Computed values

When cubic BeSe (110) on rhombohedral LaAlO3 (01-12), lattice match 3 is calculated with r²SCAN+rVV10, the work of separation per unit area is 1.81 J m-2, the minimum interfacial distance is 1.47 Å and the interfacial dipole shift is 2.09 eV.

When fcc Cu (111) on trigonal ZrS2 (0001) is calculated with r²SCAN+rVV10 (remark: this method failed a lab check: work of separation), the work of separation per unit area is 0.998 J m-2.

When cubic SrO (100) on tetragonal ZrO2 (001) is calculated with r²SCAN+rVV10, the work of separation per unit area is 0.973 J m-2, the minimum interfacial distance is 2.55 Å and the interfacial dipole shift is -2.11 eV.

We ran r²SCAN+rVV10 on P63mc CdSe(11-20) on C2/c BiVO4(010) and found that its work of separation per unit area is 0.621 J m-2, its minimum interfacial distance is 2.30 Å and its interfacial dipole shift is -0.420 eV.

We ran r²SCAN+rVV10 on R-3m PdCoO2(0001) on I41/a CaWO4(112), fit 3 (remark: this method failed a lab check: work of separation) and found that its work of separation per unit area is 1.35 J m-2.

When P42/mnm GeO2(110) on Fdd2 Ba3P4(110) is calculated with r²SCAN+rVV10, the work of separation per unit area is 1.10 J m-2 and the minimum interfacial distance is 2.59 Å.

When Pnma CaMnO3(010) on Pm-3m TlCl(100) is calculated with r²SCAN+rVV10, the work of separation per unit area is 0.62 J m-2, the minimum interfacial distance is 2.33 Å and the interfacial dipole shift is 2.64 eV.

We ran r²SCAN+rVV10 on rock-salt LiH (100) on tetragonal CaHI (001) and found that its work of separation per unit area is 0.196 J m-2, its minimum interfacial distance is 3.18 Å and its interfacial dipole shift is -0.0400 eV.